First-principles data

DFT (r2SCAN) gives YbAgO2 (R-3m) a calculated Eg^dir of 0.72 eV and a calculated E_gap with SO coupling of 0.44 eV. hybrid DFT (HSE06) gives NaLiCd2Al2F12 (I41/acd) a calculated VBM–CBM gap of 7.09 eV. r2SCAN+rVV10 predicts that orthorhombic BaTiO3(100) covered by fcc Co(100) has a closest atomic contact across the interface of 1.96 Å and an interface dipole potential of -0.15 eV. DFT (r2SCAN) predicts that LaAlTe2 (Pm) has an average electron effective mass of 0.42 m0.